Simulation summary

monoclinic hafnium oxide [P21/c], Sc-Ta pair (ScHf–TaHf) by r2SCAN → binding energy (positive if they attract) (Sc_Hf(-1) + Ta_Hf(+1) → Sc_Hf–Ta_Hf(0)) 0.28 eV, binding energy (positive if they attract) (Sc_Hf(-1) + Ta_Hf(0) → Sc_Hf–Ta_Hf(-1)) 0.05 eV, binding energy (positive if they attract) (Sc_Hf(-1) + Ta_Hf(-1) → Sc_Hf–Ta_Hf(-2)) -0.15 eV